Ca3Pt2In (space group Fd-3m)
functional: DFT (r2SCAN)
conventional cell volume (Z = 16): 2290 Å³
volume per atom: 23.85 Å³

V11Ni (space group Immm)
functional: DFT (PBEsol)
volume of the unit cell (24 atoms): 304.1 Å³

hafnium manganese arsenide HfMnAs$_2$ (space group P$\bar{3}$m1)
functional: DFT (r2SCAN)
volume of the unit cell: 151.9 Å³
number of atoms in the cell: 8

LaZrS3 (space group Cmcm)
functional: DFT (r2SCAN)
cell volume: 445.2 Å³
number of formula units Z: 4

iron copper silicide FeCuSi (space group Cmcm)
functional: hybrid DFT (HSE06)
conventional cell volume (Z = 4): 148.5 Å³

NbWMo2Se8 (space group Imm2)
functional: rev-vdW-DF2
volume of the unit cell (Z = 2): 500.0 Å³

intermetallic ZrNiAgAl (space group P$\bar{3}$m1)
functional: HSE12s+SOC
unit-cell volume: 131.8 Å³
number of formula units Z: 2

KNbO3 (space group P4mm)
functional: MACE-MPA-0 (machine-learned potential)
volume of the conventional unit cell: 68.71 Å³
number of formula units Z: 1

KMg2Al2SbTe4 (space group C2)
functional: r2SCAN+rVV10
cell volume V (Z = 2): 675.8 Å³
volume per atom: 33.79 Å³

NdPt2Si2 (space group P4/nmm)
functional: DFT (r2SCAN)
unit-cell volume: 177.7 Å³
number of formula units Z: 2

Ag$_2$CdSnS$_2$Se$_2$ (space group Fmm2)
functional: DFT (PBEsol)
unit cell volume (Z = 4): 814.0 Å³

B2 LaMg (space group Pm-3m)
functional: DFT (r2SCAN)
unit-cell volume (Z = 1): 62.95 Å³